DFT results

DFT (r2SCAN) gives the Ti-Ir-Zn compound TiIrZn₂ [Pmmn] a total magnetic moment per formula unit of 0.00 μB.
DFT (r2SCAN) predicts that the Na-Li-Tm-Tl compound NaLiTmTl₅ [P4/mmm] (remark: 4f moments left out) has a total magnetic moment per formula unit of 0.00 μB.
r²SCAN0 predicts that yttrium aluminium monoclinic (Y₄Al₂O₉) has a total spin moment per formula unit of 0.00 μB.
DFT (r2SCAN) gives the V-Mn-Co-Ga compound V₂Mn₅Co₂Ga₃ [I-4m2] a magnetic moment of 1.62 μB/formula unit.
DFT (r2SCAN) predicts that iron molybdenum oxide (FeMoO₄) [P2/c] has a total magnetic moment per formula unit of 4.00 μB.
hybrid DFT (HSE06) gives silver mercury oxide (Ag₂HgO₂) [Ibam] a magnetic moment of 0.00 μB per formula unit.
DFT (r2SCAN) gives the Cr-Os compound Cr₅Os [P4/mmm] a total spin moment of 1.72 μB/formula unit.
DFT (r2SCAN) predicts that KZr₂Ni₂Bi₂Sb [P3m1] has a total spin moment of 0.00 μB/formula unit.